Calculated properties

Ba₂CaPbF₈ [I4/mmm, No. 139] was studied in r2SCAN meta-GGA, where its E above hull equals 35 meV atom⁻¹, its cohesive energy of the solid equals 5.09 eV atom⁻¹, its D_calc equals 5.34 g/cm^3 and its SOC-corrected formation energy equals -3.725 eV atom⁻¹.
the rhombohedral NaTlO₂(101̄4)/hexagonal WSe₂(0001) interface was studied in r²SCAN+rVV10, where its work of interfacial separation equals 0.373 J/m2, its closest atomic contact across the interface equals 3.26 Å and its interface dipole barrier equals -0.0748 eV.